{"compound": "TiS2", "space_group": "R-3m", "system": "Ta on Ti's site, in the growth that favours it most", "method": "r2SCAN+rVV10 with HSE06 band edges", "formation energy at the VBM for charge state +1 [eV]": -0.21, "formation energy at the VBM for charge state 0 [eV]": 0.44}
{"compound": "HgIn4As4Se", "space_group": "R3m", "system": "interstitial H, in the growth that favours it most", "method": "r2SCAN+rVV10 with HSE06 band edges", "formation energy at the VBM for charge state +1 [eV]": 0.90, "formation energy at the VBM for charge state 0 [eV]": 1.20}
{"compound": "hexagonal antiperovskite Ba3SbN", "space_group": "P63/mmc", "system": "C on Sb's site, in the growth that favours it most", "method": "r2SCAN+rVV10 with HSE06 band edges", "formation energy at the VBM for charge state +2 [eV]": 2.94, "formation energy at the VBM for charge state +1 [eV]": 3.05, "formation energy at the VBM for charge state 0 [eV]": 3.53, "formation energy at the VBM for charge state -1 [eV]": 4.41}
{"compound": "GeAsS", "space_group": "Pnna", "system": "F on S's site, in the growth that favours it most", "method": "r2SCAN+rVV10 with HSE06 band edges", "remark": "further charges may be stable", "formation energy at the VBM for charge state +1 [eV]": 0.08, "formation energy at the VBM for charge state 0 [eV]": 1.57, "formation energy at the VBM for charge state -1 [eV]": 2.91}